When the (001) surface of MgSn2O3 in Pnma (ending in Sn over O, from the bulk band edges) is calculated with r²SCAN, the surface ionization energy is 4.63 eV.